Computed values

Compound & Symmetry & Theory & Result \\
\hline
Na3CaFe2(PO4)3 & P-1 & r2SCAN+U & unit cell volume 485.5 Å³; number of formula units Z 2; volume per atom 11.56 Å³ \\
Ba2Ni3 & P-3m1 & rev-vdW-DF2 & unit cell volume (Z = 1) 135.8 Å³; volume per atom 27.15 Å³ \\
BN & Fm-3m & MS2 & unit cell volume 42.12 Å³; number of formula units Z 4 \\
WS3 & P-421m & optB88-vdW & unit cell volume 499.6 Å³; number of formula units Z 4 \\